The Zn–In complex (Zn_Si–In_Si) in diamond cubic Si was studied in HSE, where its binding energy (positive if they attract) (Fermi level at the valence band's top) equals 1.41 eV, its binding energy (positive if they attract) (Fermi level at mid-gap) equals 1.03 eV, its binding energy (positive if they attract) (Fermi level at the conduction band's bottom) equals -0.06 eV and its binding energy (positive if they attract) (between neutral defects) equals 1.41 eV.

The Al–Al complex (Al_Zn–Al_Zn) in zinc-blende SZn (F-43m) was studied in HSE, where its net spin moment (charge +2) equals 0 μB and its net spin moment (charge 0) equals 0 μB.

Within r2SCAN+rVV10, monoclinic Bi₄CaIn₂Sr₂ (C2/m) is found to have a plasma frequency of 3.09 eV, a rms Fermi velocity of 6.53 ×10⁵ m/s, a resistivity times mean free path of 38.0 ×10⁻¹⁶ Ω m², a lowest plasma frequency of 1.41 eV, a highest plasma frequency of 3.90 eV and a resistivity times mean free path along best axis of 25.8 ×10⁻¹⁶ Ω m².

monoclinic Cs₂MnRhS₄ (C2/c) was studied in r2SCAN+rVV10, where its electrons per atom (filled shells, Cs 5p) equals 6.0, its band centre from the valence band top (filled shells, Cs 5p) equals -8.59 eV, its electrons per atom (filled shells, Mn 3d) equals 5.5, its band centre from the valence band top (filled shells, Mn 3d) equals -2.83 eV, its electrons per atom (filled shells, Rh 4d) equals 7.8 and its band centre from the valence band top (filled shells, Rh 4d) equals -3.39 eV.

Within HSE, orthorhombic C₂H₆MgO₆ (Pbca) is found to have a theoretical band gap of 6.93 eV.

the (0 1 0) monoclinic MgPb₃S₃Se surface (Cm) (6.1 Å thick) was studied in HSE, where its surface ionization energy equals 5.00 eV.

Within r²SCAN, Ba2Ir2Sn2B (C2/m) is found to have an absorption of a small sphere in water (400 to 700 nm) of 18 μm²/μm³ and an absorption of a small sphere in water (700 to 1350 nm) of 7.6 μm²/μm³.

Within r2SCAN shifted to the HSE06 gap, monoclinic CaO₃Se (P2₁/m) is found to have a refractive index at 589 nm (at 54° from c) of 1.82, a refractive index at 589 nm (along b) of 1.94 and a refractive index at 589 nm (at 33° from a) of 1.99.

orthorhombic O₂Sn (Pbca) was studied in HISS, where its theoretical smallest direct gap equals 4.196 eV. In the lab, O2Sn (tetragonal, P42/mnm) shows a band gap of 3.6 eV.

tetragonal Be₃O₄Zn (I-42m) was studied in r²SCAN (remark: signs depend on the cell's orientation), where its piezoelectric stress coefficient (e14) equals -0.25 C/m² and its piezoelectric stress coefficient (e36) equals -0.30 C/m².

CrNb2Te6 (C2/m) was studied in r2SCAN+rVV10, where its states at the Fermi level equals 0.44 per eV per atom.

Within r2SCAN+rVV10, Fm-3m TiN(100) on a Fm-3m Pt(100) substrate is found to have a work of separation of 3.08 J/m², a shortest distance across of 2.35 Å and a contact potential of -3.05 eV.

Within r²SCAN, Sr3Ga2N4 (C2/c) is found to have a field gradient Vzz (Ga) of 2.68 ×10²¹ V/m², a field gradient's asymmetry (Ga) of 0.61, a quadrupole coupling size (Ga) of 11.1 MHz and a highest NQR line (Ga) of 5.88 MHz.

Within r²SCAN, Li diffusing interstitially in ordered zinc-blende As₂GaIn (P-4m2) (1+ charge state) is found to have a migration barrier (within the (0 0 1) plane) of 0.52 eV and a upper bound on the migration barrier (in all three dimensions) of 0.59 eV.

TlCaGaO4 (Cmcm) was studied in r²SCAN, where its distance to the next valence band equals 0.00 eV.

Fm-3m Pt(111) on a R-3 In₆WO₁₂(0001) substrate was studied in r2SCAN+rVV10, where its shortest distance across equals 2.02 Å and its interface dipole equals 0.521 eV.

InSbS4 (P2/m) was studied in r2SCAN + SOC (remark: The undoped crystal's own electrons and holes change the coefficient by 10 μV/K or more up to 10¹⁸ per cm³ at 600 K and up to 10¹⁹ at 900 K, and the second set's often at heavier doping and lower temperature too. Those values, of which some even have their sign reversed, hang on the gap, and on giving electrons and holes the same relaxation time. r2SCAN usually makes a gap too narrow. HSE06 gives these bands a gap of 1.13 eV), where its undoped conductivity over relaxation time (third, 300 K) equals 1.3e-05 ×10¹⁸ per Ω m s, its undoped conductivity over relaxation time (third, 600 K) equals 0.010 ×10¹⁸ per Ω m s and its undoped conductivity over relaxation time (third, 900 K) equals 0.13 ×10¹⁸ per Ω m s.

Within r²SCAN, YSc2AlC (P4/mmm) is found to have an energy of formation of -0.62 eV per atom.

Within r2SCAN+rVV10, monoclinic C₁₂H₁₀N₄O₂ (C2/c) is found to have an energy above hull of 240 meV/atom, a cohesive energy of 5.15 eV/atom and a density of 1.56 g/cm³.

hexagonal GaMgRh (P-62m) was studied in r²SCAN, where its absorption of a small sphere in water (400 to 700 nm) equals 20 μm²/μm³ and its absorption of a small sphere in water (700 to 1350 nm) equals 4.1 μm²/μm³.

hexagonal GeRhTi (P-62m) was studied in PET-MAD-S 1.6 (machine-learned potential), where its lowest optical phonon at the zone centre (negative if imaginary) equals -53.84 cm⁻¹.

chalcopyrite AgAlSe₂ was studied in r²SCAN (remark: signs depend on the cell's orientation), where its piezoelectric stress coefficient (e14) equals 0.28 C/m² and its piezoelectric stress coefficient (e36) equals 0.07 C/m².

rhombohedral CaCl₂Hg (R-3m) was studied in r2SCANh, where its theoretical smallest direct gap equals 4.189 eV.

tetragonal Ca₂Ge₃Pt₄V (P-4m2) was studied in r²SCAN, where its states at Fermi level with spin-orbit coupling equals 0.48 per eV per atom.

Within r2SCAN + SOC, holes in rhombohedral NdRbSe₂ (R-3m) is found to have a Seebeck coefficient at 900 K (doping 1e+18 per cm³) of 656 μV/K, a Seebeck coefficient at 900 K (doping 1e+19 per cm³) of 459 μV/K, a Seebeck coefficient at 900 K (doping 1e+20 per cm³) of 270 μV/K and a Seebeck coefficient at 900 K (doping 1e+21 per cm³) of 130 μV/K.

Electrons in rhombohedral B₂HfO₆Sr (R-3) was studied in HSE06 + SOC, where its Seebeck coefficient at 300 K (doping 1e+18 per cm³) equals -594 μV/K, its Seebeck coefficient at 300 K (doping 1e+19 per cm³) equals -398 μV/K, its Seebeck coefficient at 300 K (doping 1e+20 per cm³) equals -221 μV/K and its Seebeck coefficient at 300 K (doping 1e+21 per cm³) equals -98 μV/K.

Nb3Mn2Ga3 (Immm) was studied in r²SCAN, where its plasma frequency equals 2.64 eV, its rms Fermi velocity equals 2.82 ×10⁵ m/s, its resistivity times mean free path equals 21.4 ×10⁻¹⁶ Ω m², its lowest plasma frequency equals 1.40 eV, its highest plasma frequency equals 3.43 eV and its resistivity times mean free path along best axis equals 13.1 ×10⁻¹⁶ Ω m².

hexagonal Cd₃Ru₂Y (P6/mmm) (at 20 GPa) was studied in r²SCAN, where its volume equals 17.5 Å³ per atom.

Within r²SCAN, Sr2NiGe3 (Fmmm) is found to have an interband ε2 (3 eV) of 11 and an interband ε2 (5 eV) of 6.7.

R3c BiAlO3(11-20) on Pm-3m SrTiO3(110) was studied in r2SCAN+rVV10 with HSE06 band edges, where its valence offset (film less substrate) equals -0.0347 eV.

the (1 0 3) tetragonal AgKSn₃ surface (I4mm) was studied in r²SCAN, where its surface energy equals 0.45 J/m².

trigonal Cr₂PdTe₆ (P-31m) (at 8 GPa) was studied in r²SCAN, where its theoretical band gap equals 0.00 eV.